Calculated properties

rhombohedral PdGeF6 [R-3] by r2SCAN+rVV10 -> density ρ 5.05 g/cm^3, energy relative to competing phases -83 meV/atom, atomisation energy per atom 3.96 eV atom⁻¹
Cr2GeC MAX phase [P63/mmc] by r2SCAN -> density ρ 6.57 g/cm^3, energy relative to competing phases -28 meV/atom, atomisation energy per atom 4.66 eV atom⁻¹, DOS at E_F 0.71 per eV per atom [experiment: density 6.88 g/cm³ (theoretical density from lattice parameters)]
Y8Pt7As5 [P4/mmm] by r2SCAN -> density ρ 9.38 g/cm^3, atomisation energy per atom 5.77 eV atom⁻¹, DOS at E_F 0.46 per eV per atom
orthorhombic sodium pentafluorotellurate(IV) [Pnma] by r2SCAN -> density ρ 3.83 g/cm^3, energy relative to competing phases -46 meV/atom, atomisation energy per atom 3.62 eV atom⁻¹
tetragonal Au2WTa2 [I4/mmm], spin-paired calculation by r2SCAN -> density ρ 18.29 g/cm^3, atomisation energy per atom 6.30 eV atom⁻¹, DOS at E_F 0.45 per eV per atom
tetragonal ferrous sulphate [I-4] by r2SCAN+U -> density ρ 2.64 g/cm^3, energy relative to competing phases 78 meV/atom [experiment: FeSO4 (phase not stated): density 3.7 g/cm³]
NiAs2O6 [P-31m] by r2SCAN -> density ρ 5.79 g/cm^3, energy relative to competing phases -59 meV/atom, atomisation energy per atom 4.36 eV atom⁻¹
KCrO2 [R-3m] by r2SCAN -> density ρ 4.28 g/cm^3, energy relative to competing phases -55 meV/atom, atomisation energy per atom 4.65 eV atom⁻¹
tetragonal Al2MgTe4 [I-4] by r2SCAN+rVV10 -> density ρ 4.34 g/cm^3, atomisation energy per atom 3.45 eV atom⁻¹
cubic Os7U4Si6 [Im-3m] by r2SCAN -> density ρ 14.65 g/cm^3, energy relative to competing phases 15 meV/atom, atomisation energy per atom 6.88 eV atom⁻¹
monoclinic Gd3Si2O6Cl5 [C2/m] by r2SCAN -> density ρ 4.16 g/cm^3, energy relative to competing phases 2 meV/atom, atomisation energy per atom 5.86 eV atom⁻¹
monoclinic ordered W0.5Mo0.5O3 [P21] by r2SCAN+U -> density ρ 5.77 g/cm^3, energy relative to competing phases 9 meV/atom